Computed values

| crystal | space group | system | method | remark | result |
|---|---|---|---|---|---|
| BaV2(P2O7)2 | P-1 | neutral O vacancy, site 2i at 0.26 0.6 0.66, O-rich | r2SCAN+U | - | formation energy E$_f$ 4.59 eV |
| crystalline Hf3MoN4 on amorphous HfO2 with 4.5 O/nm² between them | - | - | r²SCAN | a learned potential made the glass; this method failed its lab check | effective work function of the metal on the dielectric 4.211 eV |
| BaO$_8$P$_2$Pd | C2/m | antisite Ba on the Pd sublattice (BaPd) | r2SCAN with HSE06 band edges | further charges may be stable | unpaired-electron count n$_{unp}$ at a net charge of 0 0.00; unpaired-electron count n$_{unp}$ at a net charge of -1 1; unpaired-electron count n$_{unp}$ at a net charge of -2 0.00 |
| rubidium barium bismuth oxide RbBa$_3$BiO$_6$ | R$\bar{3}$c | - | r2SCAN+SOC | - | electronic band gap at the r2SCAN+SOC level 2.17 eV |
| copper chromium sulfide CuCr$_5$S$_8$ | F$\bar{4}$3m | - | r²SCAN | - | density of states at the Fermi energy 0.35 per eV per atom |
| iron plutonium chloride Fe$_2$PuCl$_8$ | C2/m | - | r2SCAN+U+rVV10 | - | m$_e$* 10.00 mₑ |
| intermetallic CrAu$_2$Ni | I$\bar{4}$m2 | -3.6% [110] uniaxial strain, lateral dimensions fixed | GGA-PBEsol | doubtful | E$_{strain}$ 19.94 meV/atom |
| intermetallic ScMgAl$_2$ | P4/mmm | - | r²SCAN | - | imaginary dielectric function ε$_2$ (interband only) at 0.5 eV 26; imaginary dielectric function ε$_2$ (interband only) at 0.75 eV 23; imaginary dielectric function ε$_2$ (interband only) at 1 eV 20; imaginary dielectric function ε$_2$ (interband only) at 1.25 eV 16; imaginary dielectric function ε$_2$ (interband only) at 1.5 eV 23; imaginary dielectric function ε$_2$ (interband only) at 2 eV 27 |
| Cd$_5$Cl$_6$MgP$_2$ | P$\bar{3}$m1 | - | r2SCAN+rVV10 | - | zz component of the Cl electric-field-gradient tensor in its principal axis system 7.35 ×10²¹ V/m²; electric field gradient asymmetry η at the chlorine nucleus 0.84; size of the Cl NMR quadrupolar coupling C$_Q$ 14.5 MHz; highest Cl NQR frequency 8.06 MHz |
| lanthanum copper oxytelluride | P4/nmm | lattice parameters set to AcCuOTe values | SevenNet-0 (machine-learned potential) | - | lowest optical phonon frequency at Γ (imaginary shown as negative) -28.91 cm-1 |
| intermetallic La$_8$PtGa$_2$ | C2/m | - | r²SCAN | - | worst-axis ρ$_{0λ}$ 43.4 ×10⁻¹⁶ Ω m² |
| yttrium iron arsenide YFe$_4$As$_2$ | P4$_2$/mnm | - | MACE-MPA-0 (machine-learned potential) | - | bulk modulus K 111 GPa |
| K2PtH4 | P42/mnm | (100) surface, 5.6 Å film | LDA | doubtful: it includes the strain energy of another functional's geometry | surface energy σ 0.26 J/m2 |
| Ir(111) on CaSnO3(001) (orthorhombic perovskite structure) | - | - | r2SCAN+rVV10 | - | interface spacing 1.90 angstrom |
| strontium iron molybdenum oxide Sr$_3$Fe$_2$MoO$_9$ | C2/m | - | r2SCAN+U and PBEsol+U | - | static dielectric constant ε$_0$ 49.7 |
| ZrIn2Zn | I4/mmm | - | GGA-PBEsol | - | second-order elastic constant C$_{13}$ 53.95 GPa; second-order elastic constant C$_{33}$ 156.4 GPa; second-order elastic constant C$_{44}$ 54.56 GPa; Drude plasma energy ħω_p averaged over directions 4.853 eV; in-plane Drude plasma frequency 4.877 eV; intraband plasma energy for polarisation parallel to the c axis 4.805 eV |
| cesium platinum telluride Cs$_2$PtTe$_2$ | Immm | (130) slab | r2SCAN+rVV10 | - | surface energy σ 0.40 J/m2 |
| indium gallium tin fluoride InGaSnF$_6$ | P3m1 | holes in the valence band | HSE06+SOC | - | Seebeck coefficient S at T = 600 K and doping concentration 1e+18 cm⁻³ 793 uV/K; Seebeck coefficient S at T = 600 K and doping concentration 1e+19 cm⁻³ 595 uV/K; Seebeck coefficient S at T = 600 K and doping concentration 1e+20 cm⁻³ 397 uV/K; Seebeck coefficient S at T = 600 K and doping concentration 1e+21 cm⁻³ 199 uV/K |
| Ge$_2$Na$_4$Se$_6$Sr | C2 | - | r2SCAN+rVV10 | - | first-neighbor distance r(Ge–Se) 2.36 angstrom; first-neighbor distance r(Na–Se) 2.96 angstrom; first-neighbor distance r(Sr–Se) 3.12 angstrom |
| intermetallic Mg$_4$RhIn$_3$ | P4/mmm | - | r²SCAN | metallic, and in good metals electrons carry most of the heat | Pugh's ductility index (B/G) 2.87; speed of sound (longitudinal) 3.90 km/s; transverse sound velocity 1.90 km/s; mean sound speed 2.14 km/s; Debye temperature θ$_D$ 232 K; lower limit of lattice thermal conductivity 0.57 W m-1 K-1 |
| rubidium scandium protactinium telluride Rb$_3$ScPa$_2$Te$_6$ | C2/m | - | r2SCAN+rVV10 | - | first-neighbor distance r(Sc–Te) 3.00 angstrom; first-neighbor distance r(Pa–Te) 3.12 angstrom; first-neighbor distance r(Rb–Te) 3.57 angstrom |
| rubidium scandium chloride RbScCl$_4$ | Pbcn | - | r2SCAN+rVV10 shifted to the HSE06 gap | - | index of refraction for a-polarized light (589 nm) 1.67; RI at 589 nm (along b) 1.68; refractive index for 589 nm light polarised parallel to the c-axis 1.65 |
| C$_{24}$H$_{26}$N$_4$O$_6$S$_2$ | P$\bar{1}$ | - | r2SCAN+rVV10 shifted to the HSE06 gap | - | refractive index n (λ → ∞) 1.87; optical permittivity ε$_{opt}$ 3.51; real refractive index (589 nm) 2.06; static electronic birefringence 0.618; birefringence at 589 nm 0.992; direct absorption onset at α = 1 μm⁻¹ 2.68 eV |
| intermetallic SrAg$_5$Sn$_2$ | Immm | - | r²SCAN | - | average Bader charge of Sr 1.43 e; average Bader charge of Ag -0.27 e; average Bader charge of Sn -0.04 e |